DFT results

monoclinic Sr2Ir2In (C2/c, no. 15) / r²SCAN / volume per atom: 24.9 Å³/atom
trigonal BaBi2O6 (P-31m, no. 162) / SevenNet-0 (machine-learned potential) / volume per atom: 18.1 Å³/atom